First-principles data

AgNi₂Sc₈ (space group C2/m, No. 12)
functional: r²SCAN
number of electrons in occupied 3d states per Sc atom: 1.9
centre of gravity of the occupied Sc 3d states with respect to the Fermi energy: -1.25 eV
number of electrons in occupied 3d states per Ni atom: 8.8
centre of gravity of the occupied Ni 3d states with respect to the Fermi energy: -2.36 eV
number of electrons in occupied 4d states per Ag atom: 9.8
centre of gravity of the occupied Ag 4d states with respect to the Fermi energy: -5.03 eV

Al₄La₃ (space group Immm, No. 71)
functional: r²SCAN
number of electrons in occupied 5d states per La atom: 2.1
centre of gravity of the occupied La 5d states with respect to the Fermi energy: -1.29 eV
number of electrons in occupied 4f states per La atom: 0.1
centre of gravity of the occupied La 4f states with respect to the Fermi energy: -1.04 eV
number of electrons in occupied 3p states per Al atom: 2.2
centre of gravity of the occupied Al 3p states with respect to the Fermi energy: -1.66 eV

ThCr₂NaO₈ (space group I-4m2, No. 119)
functional: r2SCAN+U
number of electrons in occupied 2p states per O atom: 4.7
centre of gravity of the occupied O 2p states with respect to the top of the valence band: -4.17 eV

KTlZrS3 (space group P21/m)
functional: r2SCAN+rVV10
number of electrons in occupied 3p states per K atom: 6.0
centre of gravity of the occupied K 3p states with respect to the top of the valence band: -13.54 eV
number of electrons in occupied 6s states per Tl atom: 1.8
centre of gravity of the occupied Tl 6s states with respect to the top of the valence band: -4.29 eV
number of electrons in occupied 6p states per Tl atom: 1.0
number of electrons in occupied 4d states per Zr atom: 2.6

SnGaNb₆ (space group Amm2, No. 38)
functional: r²SCAN
number of electrons in occupied 5s states per Sn atom: 1.2
centre of gravity of the occupied Sn 5s states with respect to the Fermi energy: -8.66 eV
number of electrons in occupied 5p states per Sn atom: 2.8
centre of gravity of the occupied Sn 5p states with respect to the Fermi energy: -3.43 eV

Y2InSe (space group Cmcm)
functional: r2SCAN+rVV10
number of electrons in occupied 4p states per Se atom: 4.6
centre of gravity of the occupied Se 4p states with respect to the Fermi energy: -4.83 eV

PaBaPO₂ (space group P4mm, No. 99)
functional: r²SCAN
number of electrons in occupied 5p states per Ba atom: 5.9
centre of gravity of the occupied Ba 5p states with respect to the top of the valence band: -12.43 eV
number of electrons in occupied 6d states per Pa atom: 2.0
centre of gravity of the occupied Pa 6d states with respect to the top of the valence band: -4.10 eV
number of electrons in occupied 5f states per Pa atom: 1.6
centre of gravity of the occupied Pa 5f states with respect to the top of the valence band: -2.72 eV

RuLa₂Se (space group P4mm, No. 99)
functional: r2SCAN+rVV10
number of electrons in occupied 4p states per Se atom: 4.6
centre of gravity of the occupied Se 4p states with respect to the Fermi energy: -3.72 eV

Hf2Zr (space group Cmcm)
functional: r²SCAN
number of electrons in occupied 5d states per Hf atom: 3.0
centre of gravity of the occupied Hf 5d states with respect to the Fermi energy: -1.73 eV
number of electrons in occupied 4d states per Zr atom: 3.1
centre of gravity of the occupied Zr 4d states with respect to the Fermi energy: -1.64 eV

Pd12Zn3As (space group P4/mmm)
functional: r²SCAN
number of electrons in occupied 4d states per Pd atom: 9.4
centre of gravity of the occupied Pd 4d states with respect to the Fermi energy: -2.67 eV
number of electrons in occupied 3d states per Zn atom: 10
centre of gravity of the occupied Zn 3d states with respect to the Fermi energy: -6.98 eV
number of electrons in occupied 4s states per As atom: 1.8
centre of gravity of the occupied As 4s states with respect to the Fermi energy: -11.15 eV

RhLaGe₃ (space group I4mm, No. 107)
functional: r²SCAN
number of electrons in occupied 5d states per La atom: 2.1
centre of gravity of the occupied La 5d states with respect to the Fermi energy: -3.11 eV
number of electrons in occupied 4f states per La atom: 0.2
centre of gravity of the occupied La 4f states with respect to the Fermi energy: -1.77 eV
number of electrons in occupied 4d states per Rh atom: 8.4
centre of gravity of the occupied Rh 4d states with respect to the Fermi energy: -3.13 eV

C₂H₅NS (space group P2₁/c, No. 14)
functional: r2SCAN+rVV10
number of electrons in occupied 3p states per S atom: 4.4
centre of gravity of the occupied S 3p states with respect to the top of the valence band: -1.27 eV

half-Heusler ScPtSb (space group F-43m)
functional: r²SCAN
number of electrons in occupied 3d states per Sc atom: 1.8
centre of gravity of the occupied Sc 3d states with respect to the top of the valence band: -2.68 eV
number of electrons in occupied 5d states per Pt atom: 9.0
centre of gravity of the occupied Pt 5d states with respect to the top of the valence band: -4.20 eV
number of electrons in occupied 5s states per Sb atom: 1.6
centre of gravity of the occupied Sb 5s states with respect to the top of the valence band: -10.37 eV

Tl₂RbCs₃F₉ (space group P-3m1, No. 164)
functional: r²SCAN
number of electrons in occupied 6p states per Tl atom: 0.6
centre of gravity of the occupied Tl 6p states with respect to the Fermi energy: -5.70 eV
number of electrons in occupied 2p states per F atom: 5.7
centre of gravity of the occupied F 2p states with respect to the Fermi energy: -4.53 eV

Zn₃Sr₂ (space group Cmce, No. 64)
functional: r²SCAN
number of electrons in occupied 3d states per Zn atom: 10
centre of gravity of the occupied Zn 3d states with respect to the Fermi energy: -7.25 eV

BiAs₃ (space group Pmm2, No. 25)
functional: r2SCAN+rVV10
number of electrons in occupied 6s states per Bi atom: 1.9
centre of gravity of the occupied Bi 6s states with respect to the Fermi energy: -10.96 eV
number of electrons in occupied 6p states per Bi atom: 2.7
centre of gravity of the occupied Bi 6p states with respect to the Fermi energy: -3.83 eV
number of electrons in occupied 4s states per As atom: 1.8
centre of gravity of the occupied As 4s states with respect to the Fermi energy: -10.81 eV

Ba3GeO (space group Pnma)
functional: r2SCAN+rVV10
number of electrons in occupied 2p states per O atom: 5.3
centre of gravity of the occupied O 2p states with respect to the top of the valence band: -3.52 eV

Cr₂FeNaO₈ (space group C2/m, No. 12)
functional: r2SCAN+U
number of electrons in occupied 3d states per Fe atom: 5.6
centre of gravity of the occupied Fe 3d states with respect to the top of the valence band: -5.69 eV
number of electrons in occupied 3d states per Cr atom: 3.9
centre of gravity of the occupied Cr 3d states with respect to the top of the valence band: -3.80 eV
number of electrons in occupied 2p states per O atom: 4.7
centre of gravity of the occupied O 2p states with respect to the top of the valence band: -2.36 eV

La5Co2Zn (space group I4/mcm)
functional: r²SCAN
number of electrons in occupied 3d states per Zn atom: 9.9
centre of gravity of the occupied Zn 3d states with respect to the Fermi energy: -7.08 eV

C₁₈H₁₃BrN₂O₂ (space group Pc, No. 7)
functional: r2SCAN+rVV10
number of electrons in occupied 2p states per C atom: 2.7
centre of gravity of the occupied C 2p states with respect to the top of the valence band: -5.40 eV
number of electrons in occupied 1s states per H atom: 0.7
centre of gravity of the occupied H 1s states with respect to the top of the valence band: -6.69 eV
number of electrons in occupied 2p states per O atom: 4.6
centre of gravity of the occupied O 2p states with respect to the top of the valence band: -4.55 eV

Ir₂Rh₂FeY₂B₄ (space group Fmmm, No. 69)
functional: r²SCAN
number of electrons in occupied 4d states per Y atom: 2.0
centre of gravity of the occupied Y 4d states with respect to the Fermi energy: -3.14 eV
number of electrons in occupied 3d states per Fe atom: 6.9
centre of gravity of the occupied Fe 3d states with respect to the Fermi energy: -1.70 eV
number of electrons in occupied 4d states per Rh atom: 8.2
centre of gravity of the occupied Rh 4d states with respect to the Fermi energy: -3.83 eV

ZnGaAlTe2Se2 (space group C2)
functional: r2SCAN+rVV10
number of electrons in occupied 3d states per Zn atom: 10
centre of gravity of the occupied Zn 3d states with respect to the top of the valence band: -6.86 eV
number of electrons in occupied 4s states per Ga atom: 1.1
centre of gravity of the occupied Ga 4s states with respect to the top of the valence band: -7.17 eV
number of electrons in occupied 4p states per Ga atom: 1.8
number of electrons in occupied 3p states per Al atom: 1.7

CrO (space group Cccm)
functional: r2SCAN+U
number of electrons in occupied 3d states per Cr atom: 4.4
centre of gravity of the occupied Cr 3d states with respect to the top of the valence band: -1.78 eV
number of electrons in occupied 2p states per O atom: 5.1
centre of gravity of the occupied O 2p states with respect to the top of the valence band: -4.64 eV

C₅H₄Cl₂N₂O (space group Pna2₁, No. 33)
functional: r2SCAN+rVV10
number of electrons in occupied 2p states per C atom: 2.4
centre of gravity of the occupied C 2p states with respect to the top of the valence band: -5.26 eV
number of electrons in occupied 1s states per H atom: 0.7
centre of gravity of the occupied H 1s states with respect to the top of the valence band: -4.75 eV
number of electrons in occupied 2p states per O atom: 4.2
centre of gravity of the occupied O 2p states with respect to the top of the valence band: -3.72 eV